{"compound": "ThZrF8", "space_group": "P2_1/c", "method": "r2SCAN", "hole effective mass along a [mₑ]": 6.7, "mh* along b [mₑ]": 12}
{"compound": "Ta3RuSe8", "space_group": "Cm", "system": "neutral native Ta interstitial (Ta_i), 24 atoms/cell", "method": "rVV10", "remark": "doubtful: it relaxed to a cell whose proportions differ from the given one's by over 8%", "mean density of states in a window of roughly ±0.4 eV centred on EF [states/eV per atom]": 0.461}
{"compound": "NaCo2F6", "space_group": "C2/m", "method": "r2SCAN+U", "Co quadrupolar coupling constant CQ (absolute value) [MHz]": 110, "position of the highest-frequency peak in the cobalt NQR spectrum [MHz]": 21.9}
{"compound": "HoPtAl", "space_group": "Pnma", "system": "(101) surface plane, top layer HoPt, then Ho", "method": "r2SCAN", "azimuthally averaged tensile surface stress [N/m]": 2.1}
{"compound": "TlHF2", "space_group": "I4/mcm", "method": "r2SCAN", "E_above_hull [meV/atom]": 0.0, "cohesive energy [eV per atom]": 3.37, "calculated density [g/cm³]": 6.61, "formation enthalpy with spin-orbit coupling [eV per atom]": -1.778}
{"compound": "Zr3Au2Al", "space_group": "I4_1/amd", "system": "neutral Zr-on-Al antisite (Zr_Al), 48-atom simulation cell, with respect to the elemental phases", "method": "PBEsol", "formation enthalpy [eV]": 1.52}
{"compound": "PdPtF6", "space_group": "R-3", "system": "300 K", "method": "r2SCAN", "lattice contribution to the thermal conductivity along a within one grain of size 100 nm [W/(m K)]": 5.7, "grain-interior phonon thermal conductivity parallel to b at 100 nm grain size [W/(m K)]": 5.7, "grain-interior phonon thermal conductivity parallel to c at 100 nm grain size [W/(m K)]": 8.0}
{"compound": "Fm-3m CdF2(111) on P63/mmc MoS2(0001)", "method": "r2SCAN+rVV10", "work of separation [J/m^2]": 0.314, "shortest interatomic distance across the interface [Å]": 2.92, "interfacial dipole shift [eV]": 0.331}
{"compound": "double perovskite barium nickel tungstate", "method": "PBEsol+U", "highest polar longitudinal optical phonon frequency [cm^-1]": 706}
{"compound": "YSc2Ni3", "space_group": "P4/mmm", "system": "(110) surface plane, slab thickness = 9.0 Å", "method": "LDA", "electron work function [eV]": 3.51}
{"compound": "Pt2SbTe2", "space_group": "P6_3/mmc", "method": "r2SCAN+rVV10", "calculated energy gap including spin-orbit interaction [eV]": 0.00}
{"compound": "CaLaMg14", "space_group": "P-6m2", "method": "r2SCAN", "La quadrupolar coupling constant CQ (absolute value) [MHz]": 19.1, "position of the highest-frequency peak in the lanthanum NQR spectrum [MHz]": 4.09}
{"compound": "Ba5IrAg2", "space_group": "C2/c", "method": "r2SCAN", "first-neighbor distance r(Ba–Ir) [Å]": 3.01, "first-neighbor distance r(Ba–Ag) [Å]": 3.33}
{"compound": "YZr2Sn", "space_group": "Cmcm", "method": "r2SCAN", "shear modulus G [GPa]": 47.3, "tensile modulus [GPa]": 118, "Poisson ratio (ν)": 0.25, "calculated density [g/cm³]": 6.29, "bulk modulus (K) [GPa]": 78.8, "universal anisotropy index A^U": 0.82}
{"compound": "iron(III) tantalate (FeTaO4)", "space_group": "Cmmm", "method": "r2SCAN+U", "net magnetic moment μ [μB/atom]": 0.00}
{"compound": "Pt7Pd", "space_group": "Fm-3m", "method": "r2SCAN", "volume [Å³ per atom]": 15.3}
{"compound": "In0.1875Al0.8125As/AlAs0.875P0.125 heterostructure on a (001) AlAs0.875Sb0.125 substrate", "method": "HSE06 + SOC", "conduction-band offset (AlAs0.875P0.125 minus In0.1875Al0.8125As) [eV]": -0.241, "valence-band offset (In0.1875Al0.8125As minus AlAs0.875P0.125) [eV]": 0.113, "calculated band gap of In0.1875Al0.8125As [eV]": 1.968, "calculated band gap of AlAs0.875P0.125 [eV]": 1.840}
{"compound": "ZrSiO3", "space_group": "R-3", "method": "r2SCAN+U+rVV10", "net magnetic moment μ [μB/atom]": 0.00}
{"compound": "CaZnRuSi2", "space_group": "I-4m2", "method": "PBEsol", "elastic modulus C33 [GPa]": 193.9, "elastic modulus C44 [GPa]": 67.92, "Poisson's ratio (Voigt–Reuss–Hill average)": 0.291, "longitudinal wave speed cL in a polycrystal [km/s]": 5.976, "isotropic aggregate VS [km/s]": 3.244, "θD from the mean sound velocity [K]": 423.3}
{"compound": "TiIrSi", "space_group": "Pnma", "method": "r2SCAN", "stiffness coefficient c44 [GPa]": 117, "stiffness coefficient c55 [GPa]": 125, "stiffness coefficient c66 [GPa]": 115}
{"compound": "Ca2LaPaS6", "space_group": "R3", "method": "r2SCAN+rVV10", "hole effective mass in the ab plane [mₑ]": 3.9, "mh* along c [mₑ]": 3.9}
{"compound": "BaGeAs2O8", "space_group": "C2/m", "method": "HSE12", "energy at which optical absorption first reaches 10 per micrometre [eV]": 6.811, "optical reflectance for 589 nm light [%]": 7.041, "n(589 nm)": 1.722, "extinction coefficient k at 589 nm": 0.000, "n(193 nm)": 2.011, "extinction coefficient k at 193 nm": 0.055}
{"compound": "SrB2PtO6", "space_group": "R-3", "system": "+3% biaxial strain parallel to (11-20), zero out-of-plane strain", "method": "HSE06+BSE", "energy of the lowest optically active exciton [eV]": 3.366}
{"compound": "YAgGa2Al", "space_group": "I-4m2", "method": "LDA", "remark": "without LO-TO splitting", "ω_max(Γ) [cm^-1]": 287}
{"compound": "Ca2GaRuO6", "space_group": "P21/c", "system": "99Ru Mössbauer spectrum", "method": "r2SCAN", "Ru Mössbauer shift δ (w.r.t. Ru metal) [mm/s]": 0.03, "Ru quadrupole coupling constant [mm/s]": -0.06, "principal EFG component Vzz at the Ru site [×10²¹ V/m²]": -0.82}
{"compound": "D022 vanadium trialuminide", "system": "substitutional Au impurity at the vanadium site (Au_V), x_Au = 20%", "method": "WC", "mean density of states in a window of roughly ±0.4 eV centred on EF [states/eV per atom]": 0.416}
{"compound": "Rh5Zn", "space_group": "C2/m", "method": "r2SCAN", "spectral width of the hyperbolic regime [eV]": 0.00, "absorptive part ε2 of the interband dielectric function averaged from 800 to 2500 nm": 103}
{"compound": "BaMnSe3", "space_group": "P63/mmc", "method": "r2SCAN+rVV10", "volume [Å³ per atom]": 25.0}
{"compound": "SrCaRuH6", "space_group": "F-43m", "method": "HSE06+BSE", "refractive index n at 589 nm with electron-hole interaction": 2.191}
{"compound": "BiTeSe", "space_group": "C2/m", "method": "r2SCAN+rVV10 shifted to the HSE06 gap", "static refractive index n(0)": 4.25, "electronic dielectric constant": 18.1, "n(589 nm)": 4.86, "optical birefringence (λ → ∞)": 0.527, "birefringence (λ = 589 nm)": 0.354, "photon energy at which the direct absorption coefficient reaches 1 μm⁻¹ [eV]": 0.75}
{"compound": "grossite CA2", "system": "native Al interstitial (Al_i)", "method": "DD-RSH-CAM", "charge-state transition level (+3/+1) referenced to the VBM [eV]": 5.88, "charge-state transition level (+3/+1) under the CBM [eV]": 2.40}
{"compound": "1L-Mo0.25W0.75Se2/1L-HfSe2", "method": "r2SCAN+rVV10 with HSE06 band edges", "conduction-band offset (Mo0.25W0.75Se2 minus HfSe2) [eV]": 1.093}